Computed values

| Formula | Symmetry | Method | Magnetisation [T] |
|---|---|---|---|
| C2H2Cl2Cu2N3 | Pnna | r2SCAN+rVV10 | 0.082 |